Computed values

| Crystal | Space group | Theory | Formation energy relative to the convex hull [meV atom⁻¹] | Atomization energy per atom [eV atom⁻¹] | Fermi-level density of states [per eV per atom] | Unrenormalized Sommerfeld coefficient γ_0 [mJ/(mol K²)] | Volumetric mass density [g/cm3] | Formation energy with SOC [eV atom⁻¹] |
|---|---|---|---|---|---|---|---|---|
| orthorhombic CaAgSn2 | No. 63 | r2SCAN meta-GGA | 64 | 3.23 | 0.36 | 3.36 | 6.38 | -0.360 |